Calculated properties

Task: estimate the r²SCAN result for V_Mg× in MgS4Sc2 thiospinel (magnesium-rich environment).
Answer: unrelaxed E_form 6.23 eV and change in net magnetic moment 0.0 μB

Q: What does r²SCAN give for V_Al× in orthorhombic ordered FeGa0.25Al0.75 (Pmmm) (2s position, fractional coordinates 0.5, 0, 0.25, Al-rich chemical potential)?
A: The unrelaxed E_form is 2.25 eV and the change in net magnetic moment is 0.0 μB.

Task: estimate the r2SCAN+rVV10 result for V_Ta× in orthorhombic Ni2TaTe2 (Pnma) (tantalum-rich environment) (remark: ends as Ni on Ta's site beside a vacancy of Ni).
Answer: unrelaxed E_form 3.72 eV and change in net magnetic moment 0.0 μB

Task: estimate the r²SCAN result for V_Ag× in orthorhombic AgAlLa (Pnma) (silver-rich environment) (remark: ends as Al on Ag's site beside a vacancy of Al).
Answer: unrelaxed E_form 1.70 eV and change in net magnetic moment 0.0 μB

Q: What does r²SCAN give for V_Ti× in orthorhombic GeRu4Ti3 (Pmmm) (site 2r at 0 0.5 0.25, Ti-rich)?
A: The unrelaxed E_form is 4.22 eV and the change in net magnetic moment is 0.0 μB.

Q: What does r²SCAN give for a neutral O vacancy in brannerite-type CuV2O6 (C2/m) (site 4i at 0.35 0 0.89, O-rich)?
A: The unrelaxed E_form is 4.06 eV.

Task: estimate the r²SCAN result for a neutral Mo vacancy in MoPt2 (Immm) (Mo-rich).
Answer: unrelaxed E_form 2.51 eV

Q: What does r²SCAN give for a neutral O vacancy in α-Cu2P2O7 (C2/c) (site 8f at 0.16 0.35 0.12, O-rich)?
A: The unrelaxed E_form is 4.46 eV and the change in net magnetic moment is 0.0 μB.

Task: estimate the r²SCAN result for V_Ga× in cubic GaPd2Zr (Fm-3m) (gallium-rich environment) (remark: Another defect let the crystal relax to a form that is 8 meV per atom lower, so the crystal may be unstable, though in a metal so small a gain may come from the sampling of k-points).
Answer: unrelaxed E_form 2.34 eV and change in net magnetic moment 0.0 μB

Task: estimate the r²SCAN result for a neutral Ir vacancy in Ca5Ir (Pnma) (Ir-rich).
Answer: unrelaxed E_form 2.04 eV and change in net magnetic moment 0.0 μB

Q: What does r²SCAN give for V_Ba× in tetragonal BaHfN2 (P4/nmm) (barium-rich environment)?
A: The unrelaxed E_form is 6.37 eV.

Task: estimate the r²SCAN result for V_Au× in orthorhombic Au2In2Sr (Pnma) (Wyckoff 4c, x = 0.41, y = 0.25, z = 0.48, gold-rich).
Answer: unrelaxed E_form 1.24 eV

Task: estimate the r²SCAN result for V_O× in tetragonal Fe2La2O3S2 (I4/mmm) (2a site (0, 0, 0), O-rich conditions).
Answer: unrelaxed E_form 4.61 eV and change in net magnetic moment 0.0 μB

Task: estimate the r²SCAN result for V_C× in rhombohedral B4C (3a site (0, 0, 0), C-rich conditions).
Answer: unrelaxed E_form 1.73 eV and change in net magnetic moment 0.0 μB

Task: estimate the r²SCAN result for a neutral Al vacancy in Ir2CuAl4 (R-3m) (site 6c at 0 0 0.39, Al-rich).
Answer: unrelaxed E_form 2.20 eV and change in net magnetic moment 0.0 μB

Q: What does r²SCAN give for Vac_Pd× in L12 Pd3V (palladium-rich environment)?
A: The unrelaxed E_form is 1.85 eV.